crystal; space group; system; method; remark; result; measured
monoclinic magnesium metavanadate (MgV2O6); #12; -2.4% (010) biaxial strain, out-of-plane dimension fixed; PBEsol; -; lowest optical phonon at the zone centre (negative if imaginary) 112.7 cm⁻¹; -
tetragonal Mg3Zn2Te5; #119; +1.5% uniaxial strain parallel to [001]; r2SCAN; -; "lowest optical phonon at the zone centre (negative if imaginary) 35.03 cm⁻¹; mean electronic relative permittivity 5.974; long-wavelength refractive index (mean over directions) 2.444; birefringence (extraordinary less ordinary index) -0.025"; -
rhombohedral BaPdCuGa; #160; -; rev-vdW-DF2; -; lowest optical phonon at the zone centre (negative if imaginary) 57.58 cm⁻¹; -
monoclinic Y2In2Se5S; #8; -4.5% uniaxial strain parallel to [001]; PET-OMat-S+D3(BJ) (machine-learned potential); -; lowest optical phonon at the zone centre (negative if imaginary) 24.92 cm⁻¹; -
rhombohedral In3AlSe6; #146; -; PBEsol; -; lowest optical phonon at the zone centre (negative if imaginary) 50.41 cm⁻¹; -
anti-rutile dititanium nitride; -; +0.75% uniaxial strain parallel to [110]; GFN1-xTB (tight binding); -; lowest optical phonon at the zone centre (negative if imaginary) -139.7 cm⁻¹; -
tetragonal CoNi2Ga3; #123; at 4 gigapascals; HSE06; -; lowest optical phonon at the zone centre (negative if imaginary) 110.9 cm⁻¹; -
monoclinic CdZn2SeTe2; #3; +2.4% uniaxial deformation along [010], cell otherwise fixed; PET-OMAD-S (machine-learned potential); -; lowest optical phonon at the zone centre (negative if imaginary) 29.02 cm⁻¹; -
hexagonal AgTlS; #187; -; MACE-MPA-0 (machine-learned potential); -; lowest optical phonon at the zone centre (negative if imaginary) 30.19 cm⁻¹; -
trigonal zinc sulfide (ZnS); #156; (11-20) biaxial strain, ε = +2%; PBEsol; -; "lowest optical phonon at the zone centre (negative if imaginary) 27.16 cm⁻¹; mean electronic relative permittivity 6.107; long-wavelength refractive index (mean over directions) 2.471"; "unstrained ZnS (phase not stated): refractive index = 2.368 (single crystal, at 589.3 nm, 300 K); unstrained ZnS (zincblende, F-43m): electronic permittivity = 5.14"
ScIn3GaN5; R3m; -; HSE06; -; lowest optical phonon at the zone centre (negative if imaginary) 57.02 cm⁻¹; -
rhombohedral Mo2Ru4AgAl; #166; -3.6% uniaxial deformation along [0001], cell otherwise fixed; PBEsol; -; lowest optical phonon at the zone centre (negative if imaginary) 118.1 cm⁻¹; -
trigonal Sr3Ag2Zn2P4; #164; -; PET-OMat-S (machine-learned potential); -; lowest optical phonon at the zone centre (negative if imaginary) 47.56 cm⁻¹; -
rhombohedral KNa4Br5; #166; -; r2SCAN; -; lowest optical phonon at the zone centre (negative if imaginary) 39.58 cm⁻¹; -
rhombohedral Zn5S2SeTe2; #160; +1.5% uniaxial deformation along [1-100], cell otherwise fixed; HSE06; -; lowest optical phonon at the zone centre (negative if imaginary) 35.25 cm⁻¹; -
orthorhombic NbWS4; #38; -; GFN1-xTB (tight binding); doubtful: it relaxed to a cell whose proportions differ from the given one's by over 8%; lowest optical phonon at the zone centre (negative if imaginary) 23.23 cm⁻¹; -
tetragonal WCu2Ni; #123; -; r2SCAN; -; lowest optical phonon at the zone centre (negative if imaginary) 78.22 cm⁻¹; -
tetragonal WNi3; #139; -; PBEsol; -; "lowest optical phonon at the zone centre (negative if imaginary) 183.6 cm⁻¹; resistivity from phonons at 300 K (in the basal plane) 16.08 μΩ cm; resistivity from phonons at 300 K (along c) 53.21 μΩ cm; electron-phonon coupling constant λ 0.371; electrons' mean free path at 300 K 5.548 nm"; -
Ga5N2P2As; R3m; on the lattice of Al5N2P2As; PBEsol; -; lowest optical phonon at the zone centre (negative if imaginary) 47.92 cm⁻¹; -
trigonal In6PAs3Sb2; #156; -; PET-OMat-S (machine-learned potential); "metallic, and in good metals electrons carry most of the heat; the lattice part leaves out scattering by electrons, so may be too high"; "lowest optical phonon at the zone centre (negative if imaginary) 19.53 cm⁻¹; mean lattice thermal conductivity at 300 K 6.475 W/(m K); lattice thermal conductivity across the c axis at 300 K 7.067 W/(m K); lattice thermal conductivity along the c axis at 300 K 5.290 W/(m K); mean lattice thermal conductivity at 300 K with a single isotope of each element 6.493 W/(m K)"; -
tetragonal NbTa2W3; #123; -; PBEsol; -; "lowest optical phonon at the zone centre (negative if imaginary) 70.86 cm⁻¹; resistivity from phonons at 300 K (in the basal plane) 5.128 μΩ cm; resistivity from phonons at 300 K (along c) 6.090 μΩ cm; electron-phonon coupling constant λ 0.337; electrons' mean free path at 300 K 14.05 nm"; -
Mn5Al2; C2/m; at 6 GPa; CHGNet 0.3.0 (machine-learned potential); -; lowest optical phonon at the zone centre (negative if imaginary) 110.5 cm⁻¹; -
chalcopyrite CuBSe2; -; (100) biaxial strain, ε = -1.5%; HISS+SOC; -; lowest optical phonon at the zone centre (negative if imaginary) 77.15 cm⁻¹; -
tetragonal Ti6Si2C; #123; -; PBEsol; -; lowest optical phonon at the zone centre (negative if imaginary) 147.2 cm⁻¹; -